Computed values

With r²SCAN, we obtain for a random mixed crystal of Zr0.5Hf0.5VSi in P4/nmm a mean sizes of spin moments in atomic spheres (V) of 0.14 μB. With r²SCAN, we obtain for Pd2NiAs2 in Ibam (remark: metallic, and in good metals electrons carry most of the heat) a bulk over shear modulus of 2.60, a longitudinal sound speed of 4.80 km/s, a transverse sound speed of 2.42 km/s, a mean sound speed of 2.71 km/s, a Debye temperature of 325 K and a minimum lattice thermal conductivity of 0.87 W/(m K). With r²SCAN, we obtain for AlCu2F6 in Pnnm a shear modulus of 19.1 GPa, a Young's modulus of 51.0 GPa, a Poisson ratio of 0.33, a density of 4.05 g/cm³, a hydrostatic bulk modulus of 42.8 GPa and a universal anisotropy index of 1.6. With r2SCAN with HSE06 band edges, we obtain for interstitial Cl in monoclinic ZrO2 in P21/c (in the growth that favours it most) (remark: further charges may be stable) a formation energy with Fermi level at valence band top (charge +3) of 0.92 eV, a formation energy with Fermi level at valence band top (charge +2) of 2.34 eV, a formation energy with Fermi level at valence band top (charge +1) of 3.62 eV, a formation energy with Fermi level at valence band top (charge 0) of 5.42 eV and a formation energy with Fermi level at valence band top (charge -1) of 7.31 eV. With r²SCAN, we obtain for Ni5Fe3 in Cmmm a states at the Fermi level of 0.51 per eV per atom. Calculations on SbGa3P4 in P3m1 with vdW-DF yield a density of states within about 0.2 eV of the Fermi level of 0.295 states/eV per atom. Calculations on the (110) N2H8VOF4 surface in Pna21 (top layer H (out of NH2O), then NHO (out of NH2O) and HF) with r2SCAN+U+rVV10 yield a moment within spheres of topmost atoms (V) of 0.73 μB. With r2SCAN+rVV10 and HSE06, we obtain for CuC2S2O6F6 in P-1 an electronic permittivity of 2.29, an ionic permittivity of 1.29, a refractive index of 1.51, a birefringence of 0.064, a reflectance below the gap of 0.042 and an electronic polarisability of 14.9 Å³ per formula unit. With r²SCAN, we obtain for NaPd2 in P63/mmc a volume of 17.8 Å³ per atom. Calculations on the Mössbauer signal from 121Sb nuclei in Ag3ScBa2Sb4 in P-4m2 with r2SCAN+rVV10 yield a mean isomer shift against InSb of 0.03 mm/s. With HSE06, we obtain for zinc-blende ZnS in F-43m a calculated least direct gap of 3.38 eV. When ZnS (F-43m) is measured, the band gap is 3.68 eV (zincblende, 300 K). With PET-OMat-S (machine-learned potential), we obtain for HfMnBr6 in R-3 a volume of 30.1 Å³ per atom. Calculations on MoVN2 in P-6m2 with PBEsol yield an elastic constant C13 of 185.1 GPa, an elastic constant C33 of 863.7 GPa, an elastic constant C44 of 208.1 GPa, a Poisson's ratio (Hill average) of 0.229, a longitudinal speed of sound in a polycrystal of 9.340 km/s and a transverse speed of sound in a polycrystal of 5.535 km/s. Calculations on ScLu2Ba3Li3O9 in C2221 with G0W0@r2SCAN yield a calculated band gap by G0W0 of 5.10 eV. With r²SCAN, we obtain for X2-Er2SiO5 in C2/c a mean phonon frequency (Er) of 140 cm-1, a mean phonon frequency (Si) of 599 cm-1 and a mean phonon frequency (O) of 474 cm-1. With r2SCAN+rVV10, we obtain for defect chalcopyrite CdIn2Te4 in I-4 a gap slope with pressure of 23.1 meV/GPa, a calculated gap slope with log volume of -0.66 eV, a calculated least direct gap slope with log volume of -0.66 eV and a hydrostatic bulk modulus of 28.6 GPa. Calculations on LiFe2Br8 in P-1 with r2SCAN+U+rVV10 yield a formation energy of -0.70 eV per atom. With HSE06, we obtain for RuLiF5 in C2/c a calculated least direct gap of 2.69 eV. Calculations on Ge4As2Te7 in R-3m with r2SCAN+rVV10 yield a formation energy of -0.01 eV per atom. Calculations on NbZr3Se8 in P-6m2 with MACE-MPA-0 (machine-learned potential) (remark: doubtful: it includes the strain energy of another functional's geometry) yield a formation energy of -1.12 eV per atom. With PBE0, we obtain for a vacant hafnium site paired with a titanium substitutional on hafnium in HfSiO4 in I41/amd (remark: the host may rearrange around Ti_Hf–v_Hf(+1)) a transition level above valence band (+1/0) of 1.33 eV. With r²SCAN, we obtain for Zn9Cu3Zr in C2/m a bulk modulus of 120 GPa. Calculations on Zn3PtY3Si2 in P-62m with PBEsol (remark: without LO-TO splitting) yield a highest zone-center phonon of 314 cm⁻¹. Calculations on fcc YH2 with PBEsol yield a formation energy of -0.79 eV per atom. When it is measured, the formation enthalpy is -226 kJ/mol.